Calculated properties

Calculations on monoclinic ordered BeSnAs$_{1.5}$P$_{0.5}$ (space group C2) with r2SCAN + spin-orbit coupling (remark: The undoped crystal's own electrons and holes change the coefficient by 10 μV/K or more up to 10¹⁸ per cm³ at 900 K, and the second set's often at heavier doping and lower temperature too. Those values hang on the gap, and on giving electrons and holes the same relaxation time. r2SCAN usually makes a gap too narrow. HSE06 gives these bands a gap of 1.26 eV) yield an electrical conductivity per relaxation time σ/τ of the undoped material at 600 K of 0.00069 ×10¹⁸ per Ω m s and an electrical conductivity per relaxation time σ/τ of the undoped material at 900 K of 0.027 ×10¹⁸ per Ω m s.